NiGe(BO3)2(10-14) slab (R-3) by r²SCAN+U -> E_vac − E_VBM 7.4 eV
SrCa7Zn24O32 (P1) by B3LYP -> formation enthalpy -2.0 eV per atom
Bi2Fe2Al2O9 (Pbam) by r²SCAN+U -> CBM effective mass 36.00 m_e
PtGa5 (P2_1/m) by DFT (r2SCAN) -> platinum 5d occupation number per atom 8.9, centre of gravity of the occupied Pt 5d states with respect to the Fermi energy -4.37 eV, gallium 4s occupation number per atom 1.1, centre of gravity of the occupied Ga 4s states with respect to the Fermi energy -6.31 eV, gallium 4p occupation number per atom 2.0, centre of gravity of the occupied Ga 4p states with respect to the Fermi energy -4.07 eV
Zr3SnO8 (P-43m) by DFT (r2SCAN) (remark: without LO-TO splitting) -> maximum zone-center phonon frequency (no LO-TO splitting) 726 cm⁻¹
MgZnSe2 (P-4m2) by DFT (r2SCAN) -> Mg rms vibrational amplitude per axis at 0 K 5.9 pm, Mg rms vibrational amplitude per axis at room temperature 11.8 pm, Zn rms vibrational amplitude per axis at 0 K 5.0 pm, Zn rms vibrational amplitude per axis at room temperature 12.0 pm, Se rms vibrational amplitude per axis at 0 K 4.4 pm, Se rms vibrational amplitude per axis at room temperature 10.6 pm
glassy Se57As17Ge14Te12 by r²SCAN+rVV10 (remark: a learned potential made the glass; this method failed its lab check; its conductivities tend to be low) -> harmonic (Allen-Feldman) thermal conductivity at 600 K 0.142 W/(m K)
AgAu5Ge (P4/mmm) by hybrid DFT (HSE06) -> calculated E_gap 0.0 eV
Hg2WO4 (C2/c) by r²SCAN+rVV10 -> calculated minimum direct band gap 2.16 eV, calculated band gap in the presence of spin-orbit coupling 2.00 eV
Al5Sb3Se3 (Pmm2) by DFT (PBEsol) -> frequency of the lowest Γ-point optical mode (negative values denote imaginary frequencies) 40.46 cm⁻¹
Na4Ni5(PO4)2(P2O7)2 (P2_1/c) by r²SCAN+U -> VB effective density of states at room temperature 1.8e+20 per cm³, energy separation to the next valence band of the same spin 0.00 eV, depth of the opposite-spin valence-band top below the VBM 0.19 eV
Cu2PtRuO5 (P-1) by r²SCAN+U -> average volume per atom 11 Å³/atom
glassy Ta2O5-La2O3-HfO2 (30.5 mol% Ta2O5 and 25.8 mol% La2O3, balance HfO2) by r²SCAN+rVV10 (remark: a learned potential made the glass; this method failed its lab check; its conductivities tend to be low) -> AF thermal conductivity at room temperature 0.694 W/(m K), thermal diffusivity α at room temperature 0.310 mm²/s
Hf2ZrPdCu2Al3 (Amm2) by DFT (r2SCAN) -> Hf-site V_zz -18.9 ×10²¹ V/m², asymmetry parameter η of the Hf EFG tensor 0.31, absolute value of eQV_zz/h at the hafnium nucleus 1540 MHz, highest nuclear quadrupole resonance frequency of hafnium 327 MHz, Zr-site V_zz -7.71 ×10²¹ V/m², asymmetry parameter η of the Zr EFG tensor 0.44
Hf2MoAl3 (R-3m) by DFT (r2SCAN) -> Hf-site V_zz 13.6 ×10²¹ V/m², asymmetry parameter η of the Hf EFG tensor 0.00, absolute value of eQV_zz/h at the hafnium nucleus 1105 MHz, highest nuclear quadrupole resonance frequency of hafnium 237 MHz, Mo-site V_zz 7.16 ×10²¹ V/m², asymmetry parameter η of the Mo EFG tensor 0.00
KCr3O8 (C2/m) by r²SCAN+U and HSE06 -> max. polar LO freq. 1046 cm⁻¹
KPaOS2 (P4/mmm) by hybrid DFT (HSE06) -> calculated E_gap 2.3 eV
CsCdSnCl5 (C2/c) by r²SCAN+rVV10 -> avg. Bader charge (Cs) 0.88 e, avg. Bader charge (Cd) 1.17 e, avg. Bader charge (Sn) 1.37 e, avg. Bader charge (Cl) -0.68 e
Ce3Au3Bi4 (I-43d) by r²SCAN+rVV10 -> energy separation to the next valence band of the same spin 0.00 eV
Sc4NiIr2 (R-3m) by DFT (r2SCAN) -> Ni-site V_zz -0.49 ×10²¹ V/m², asymmetry parameter η of the Ni EFG tensor 0.00, absolute value of eQV_zz/h at the nickel nucleus 1.92 MHz, highest nuclear quadrupole resonance frequency of nickel 0.961 MHz
Fe2Ni9Rh (P4/mmm) by DFT (r2SCAN) -> ε_2^inter(0.5 eV) 52, ε_2^inter(0.75 eV) 37, ε_2^inter(1 eV) 36, ε_2^inter(1.25 eV) 39, ε_2^inter(1.5 eV) 38, ε_2^inter(2 eV) 29
AlN, Ti-C pair (Ti_Al–C_N) by DFT (r2SCAN) -> lowest obtained energy ΔE_min at 3.08 Å defect spacing and charge 0, measured from the closest-pair configuration 0.38 eV, lowest obtained energy ΔE_min at 3.64 Å defect spacing and charge 0, measured from the closest-pair configuration 0.72 eV, lowest obtained energy ΔE_min at 4.37 Å defect spacing and charge 0, measured from the closest-pair configuration 0.77 eV
HfNb (P4/nmm) by DFT (r2SCAN) -> ε_1 at 633 nm -7.9, ε_2 at 633 nm 17
cubic InP(100)/hexagonal MoTe2(0001) by r²SCAN+rVV10 -> work per unit area to separate the interface into two free surfaces 0.331 J m⁻², minimum interfacial distance 3.16 Å, dipole-induced potential shift at the interface 0.360 eV
Ca2NiPd4Ge3 (P-4m2) by DFT (r2SCAN) -> absolute value of eQV_zz/h at the nickel nucleus 5.78 MHz, highest nuclear quadrupole resonance frequency of nickel 2.89 MHz
K3CdB5O10 (P2_1/c) by DFT (r2SCAN) -> effective mass of holes along c* 7.3 m_e, m*_h,a 16 m_e, hole eff. mass (b direction) 35 m_e
LiBaLaSe3 (Cmcm) by r²SCAN+rVV10 shifted to the HSE06 gap -> long-wavelength refractive index 2.37, optical permittivity ε_opt 5.61, n(589 nm) 2.53, Δn(λ → ∞) 0.074, Δn(589 nm) 0.095, photon energy hν at the 1 per micron onset of direct absorption 2.95 eV
Ca3BCNCl2 (Pnma), for T = 300 K by DFT (r2SCAN) -> lattice thermal conductivity (κ_l) along [100] 1.7 W/(m K), lattice contribution to the b-axis thermal conductivity 5.7 W/(m K), lattice thermal conductivity along the c axis 2.3 W/(m K)
MgIr4Ga3 (P4/mmm) by DFT (r2SCAN) -> reflectivity (450 nm) 45 %, reflectivity (550 nm) 45 %, reflectivity (633 nm) 46 %, reflectivity (650 nm) 46 %
BaAlV2O8 (P-3m1) by hybrid DFT (HSE06) -> calculated E_gap 0.0 eV
MgGa8V7O24 (P-3m1) by r²SCAN+U (remark: the magnetic order is undecided) -> magnetic moment per atom 0.3 Bohr magnetons per atom
YCu4In(111) slab (F-43m), top layer In, then Cu and, on the other side, top layer 3 Cu, then Y by DFT (r2SCAN) -> surface energy averaged over both terminations 1.62 J m⁻², tensile surface stress averaged over both faces and all in-plane directions 1.1 N/m